First-principles data

Crystal  Space group  Functional  Result
TlBiMg2O6  R3  r²SCAN  electron occupation of the 6p subshell per bismuth atom 1.1; centroid of the occupied Bi 6p PDOS (E_VBM = 0) -3.55 eV; electron occupation of the 2p subshell per oxygen atom 5.1; centroid of the occupied O 2p PDOS (E_VBM = 0) -1.76 eV
(010)-oriented V2RuB2 surface  #65  r²SCAN  work function φ 3.69 eV
Ni3CoFeRuO8  #160  r²SCAN+U  average volume per atom 10.6 Å3/atom
SeO2Cl2  #43  HSE06+D3(BJ)  heat of formation -0.31 eV atom⁻¹